| Crystal | Symmetry | Case | Functional | Remark | Result | lab value |
|---|---|---|---|---|---|---|
| ordered Hf0.25Ti0.75O2 | Immm, no. 71 | uniaxial strain ε = +1.6% along [100] | r2SCAN-L | - | theoretical bandgap 2.09 eV | - |
| P63/mmc NiSb(0001) on I4/mmm BaO2(110), fit 3 | - | - | r2SCAN+rVV10 | - | minimum distance across the interface d_min 1.75 angstrom; interface dipole 3.14 eV | - |
| Ba2Zn(PO4)2 | C2/m, no. 12 | - | r2SCAN | - | electron effective mass along [010] 0.47 m₀; electron effective mass along a direction 29° from [101] 0.64 m₀; electron effective mass along a direction 3° from [10−1] 0.75 m₀ | - |
| CaLuSi2 | Amm2 | - | HSE06 | - | E_form -0.62 eV atom⁻¹ | - |
| scandium manganese silicide (Sc4Mn4Si7) | I4/mmm, no. 139 | - | r2SCAN | - | d ln M/d ln V 2.23; bulk modulus (K) 111 GPa | - |
| silver copper tin telluride (AgCuSn5Te7) | P1, no. 1 | (-112)-oriented surface | r2SCAN | - | surface formation energy 0.21 J m-2 | - |
| BiCu3O2(SeO3)2Cl | Pmmn | - | LDA | - | E_form -1.01 eV atom⁻¹ | - |
| Fe2Co2Ni3 intermetallic | Cmmm, no. 65 | - | r2SCAN+rVV10 | - | magnetization M 1.62 μB/atom | - |
| LaSe2 (lanthanum diselenide) | P21/c, no. 14 | S substitutional on Se, Wyck. 4e, frac. coords 0.13 0.74 0.13, defect's lowest-energy growth limit | r2SCAN+rVV10 with HSE06 band edges | - | formation energy at the VBM for charge state 0 0.06 eV | - |
| La0.5Y0.5ScO3/CaSnO3 on CaSnO3(001) | - | - | a dielectric-dependent hybrid + SOC | this method failed a lab check: barrier for electrons | conduction band discontinuity ΔEc (positive if higher in CaSnO3) -2.235 eV | - |
| Cs3PrTm2Se6 | C2/m | - | r2SCAN+rVV10 | - | effective mass of holes in the a direction 0.55 m₀; mh* (∥ b) 0.56 m₀; hole effective mass perpendicular to the ab plane 4.0 m₀ | - |
| thortveitite-type indium disilicate | - | - | G0W0 with spin-orbit coupling | - | theoretical bandgap 5.75 eV | - |
| AuGe3Te4 | Imm2, no. 44 | - | r2SCAN+rVV10 | - | E_form -0.01 eV atom⁻¹ | - |
| Nb2Ru2Zn intermetallic | Cmcm, no. 63 | - | r2SCAN | - | interband ε2 averaged over 800–2500 nm 39 | - |
| LaHIBr | R3m, no. 160 | - | r2SCAN+rVV10 | - | monolayer thickness t (top to bottom atomic plane) 4.13 angstrom; single-layer strain on separation from the parent crystal 0.0 %; d_interlayer (bulk) 7.39 angstrom; closest interlayer contact distance 4.06 angstrom | - |
| lithium lutetium niobium oxide (LiLu2NbO6) | R3, no. 146 | - | SOGGA | - | relative permittivity εr (electronic contribution, averaged over directions) 4.394; static refractive index n(0) averaged over directions 2.096; birefringence (ne − no) -0.067 | - |
| barium strontium zinc arsenide (BaSrZnAs2) | Cmc21, no. 36 | free holes | HSE06 + SOC | - | maximum S²σ/τ at 300 K 5.8 ×10¹⁰ W/(m K² s); maximum S²σ/τ at 600 K 16 ×10¹⁰ W/(m K² s); maximum S²σ/τ at 900 K 29 ×10¹⁰ W/(m K² s) | - |
| Ca2Fe2Si2C | C2/m | (20-1) surface, ending in Si over Fe | r2SCAN | - | isotropic surface stress f (tensile positive) -0.2 N/m | - |
| calcium gallium arsenide (CaGa2As2) | P2/m, no. 10 | - | r2SCAN | - | maximum directional lattice thermal conductivity at 300 K from the Boltzmann transport equation with r2SCAN 5.78 W m⁻¹ K⁻¹ | - |
| Sc2WNi9 intermetallic | P4/mmm, no. 123 | - | r2SCAN | - | λ_dip (reflectance) 630 nm; reflectivity at the dip 61 % | - |
| potassium technetium nitride (K2TcN3) | Cmcm, no. 63 | - | r2SCAN shifted to the HSE06 gap | - | theoretical optical absorption onset relative to Eg 0.23 eV; threshold energy for direct absorption of 10 per micrometer 1.56 eV; ideal solar conversion efficiency of a 0.5 micron thick PV cell without phonon-assisted absorption 27.3 % | - |
| ordered Sr0.5Ca0.5ZrN2 | Imma, no. 74 | - | PBEsol | - | N(E) within ~0.4 eV of EF 0.193 states/eV per atom | - |
| C4H10BClN2O | P-1 | - | r2SCAN+rVV10 | - | elastic constant C11 41.3 GPa; elastic constant C12 8.5 GPa; elastic constant C13 5.8 GPa; elastic constant C22 19.4 GPa; elastic constant C23 6.5 GPa; elastic constant C33 17.3 GPa | - |
| Mn2SnS6 | C2/m | - | r2SCAN+rVV10 | - | energy above the convex hull 28 meV atom⁻¹; atomisation energy per atom 3.88 eV atom⁻¹; crystal density 3.89 g/cc; formation enthalpy with spin-orbit coupling -0.677 eV atom⁻¹ | - |
| D019 trititanium aluminide (10-10) surface | - | 19.7 Å thick film | r2SCAN | - | surface formation energy 2.24 J m-2 | - |
| GeAs (germanium arsenide) | Fm-3m, no. 225 | - | r2SCAN | - | crystal density 6.31 g/cc; signed distance to the hull of all other phases (positive above) 215 meV atom⁻¹; atomisation energy per atom 3.22 eV atom⁻¹; electronic density of states at the Fermi level N(EF) 0.30 per eV per atom | GeAs (tetragonal high-pressure phase (distorted NaCl), quenched, I4mm): density = 6.1 g/cm³ (X-ray density) |
| indium aluminum antimonide (In2AlSb3) | I-4m2, no. 119 | - | r2SCAN+rVV10 | - | energy above the convex hull 8 meV atom⁻¹; atomisation energy per atom 3.11 eV atom⁻¹; crystal density 5.26 g/cc; formation enthalpy with spin-orbit coupling -0.207 eV atom⁻¹ | - |
| manganese chromium telluride (Mn3Cr2Te8) | P-3m1, no. 164 | (0001)-oriented surface, 3 Te termination above Te and, on the other side, Cr termination above 3 Te | r2SCAN+rVV10 | - | average surface energy of the two slab faces 0.47 J m-2; isotropic part of the mean tensile surface stress 0.5 N/m | - |
| MgMn2PbO6 | R3 | - | MVS | - | magnetization M 0.64 μB/atom | - |
| RbCr(SO4)2 | P-3, no. 147 | at T = 600 K | r2SCAN+U | - | κL ∥ c (within one 100 nm grain) 0.63 W m⁻¹ K⁻¹ | - |
| strontium palladium titanium oxide (Sr2PdTiO6) | Fm-3m, no. 225 | - | r2SCAN | - | Vzz(Sr) 0.00 ×10²¹ V/m²; Vzz(Pd) 0.00 ×10²¹ V/m²; Vzz(Ti) 0.00 ×10²¹ V/m²; Vzz(O) 12.2 ×10²¹ V/m²; O-site field-gradient asymmetry parameter 0.00; absolute value of the nuclear quadrupole coupling constant of oxygen 7.58 MHz | - |
| InGeSe | R-3m | - | r2SCAN+rVV10 | - | electron effective mass mn* (density of states) 0.063 m₀; Nc at 300 K 4e+17 per cm³; CB1–CB2 separation 0.87 eV; mh 0.20 m₀; effective hole mass for density of states calculations 0.48 m₀; effective valence band density of states (300 K) 8.3e+18 per cm³ | - |